According to DFT (r2SCAN), Pd14SnTe in P4/mmm has a DOS(EF) (with SOC) of 0.77 per eV per atom.
At the r2SCAN+rVV10 level, Na2CuSb2 in C2/m shows a DOS(EF) (with SOC) of 0.29 per eV per atom.
According to DFT (r2SCAN), Zr2Pt9Sb in P4/mmm has a DOS(EF) (with SOC) of 0.31 per eV per atom.
According to DFT (r2SCAN), Hf2FeCoPt2Al2 in P-4m2 has a DOS(EF) (with SOC) of 0.30 per eV per atom and a binding energy per atom relative to free atoms (SOC included) of 5.64 eV/atom.